Calculated properties

## Sb4 Sc7 Zr1 [#121]
PET-OMAD-S (machine-learned potential) results
unit cell volume (Z = 2): 536.4 Å³

## AlB2N3 [P63mc]
r2SCAN results
unit cell volume (12 atoms): 88.92 Å³

## Cs3 In1 O6 Tl2 [#12]
MACE-MPA-0+D3(BJ) (machine-learned potential) results
unit cell volume (24 atoms): 433.9 Å³

## rock-salt cadmium(II) telluride
revPBE results
unit cell volume: 236.3 Å³
number of formula units Z: 4

## Mn1 N5 Y4 [#63]
r2SCAN results
unit cell volume: 570.8 Å³
number of formula units Z: 4

## O1 P1 Y1 Zn1 [#129]
PET-OMAD-S (machine-learned potential) results
unit cell volume (8 atoms): 126.7 Å³

## C4 Hf8 Ni1 S8 [#156]
PBEsol results
unit cell volume (Z = 1): 354.7 Å³

## Mg1 Ni4 O8 Sr3 [#47]
PBE+U results
unit cell volume: 208.8 Å³
number of atoms in the cell: 16
volume per atom: 13.05 Å³

## Au1 Sn1 [#221]
r2SCAN results
unit cell volume (Z = 1): 43.62 Å³

## Cs4Au2AsP [Amm2]
PET-OMAD-S (machine-learned potential) results
unit cell volume: 545.9 Å³
number of atoms in the cell: 16

## BaNCSCl [P21/m]
PBEsol results
unit cell volume: 221.5 Å³
number of formula units Z: 2

## Ga1 In4 P5 [#82]
r2SCAN results
unit cell volume: 491.0 Å³
number of formula units Z: 2
volume per atom: 24.55 Å³

## Ag2 Sn1 [#63]
PET-OMAD-S (machine-learned potential) results
unit cell volume: 228.6 Å³
number of atoms in the cell: 12
volume per atom: 19.05 Å³

## La3CoO [Pnma]
r2SCAN results
unit cell volume (20 atoms): 460.6 Å³
volume per atom: 23.03 Å³

## Br2 Se2 Zr1 [#12]
PET-OMAD-S+D3(BJ) (machine-learned potential) results
unit cell volume (Z = 4): 493.2 Å³

## InGaSb2 [P3m1]
PBE results
unit cell volume: 133.0 Å³
number of atoms in the cell: 4

## 9R-BaGeO3 [R-3m]
PBEsol results
unit cell volume (hexagonal axes): 581.6 Å³
number of atoms in the cell: 45

## N4 Nb1 Ti3 [#139]
r2SCAN results
unit cell volume (16 atoms): 157.1 Å³
volume per atom: 9.820 Å³

## Nb3 Te4 [#176]
PET-MAD-S 1.6 (machine-learned potential) results
unit cell volume: 371.1 Å³
number of atoms in the cell: 14

## Al2 Cu4 Pd1 [#139]
r2SCAN results
unit cell volume: 177.0 Å³
number of formula units Z: 2

## Ba3 Ga1 Ge3 [#44]
r2SCAN results
unit cell volume: 431.1 Å³
number of atoms in the cell: 14

## Al1 Ga4 N1 P4 [#160]
PBEsol results
unit cell volume (hexagonal axes): 543.7 Å³
number of formula units Z: 3

## In1 Ir1 Ru1 Zr1 [#119]
HSE06 results
unit cell volume: 133.7 Å³
number of atoms in the cell: 8

## Cu1 Mg4 Pd1 Pt2 [#166]
PBEsol results
unit cell volume (hexagonal axes, Z = 3): 367.7 Å³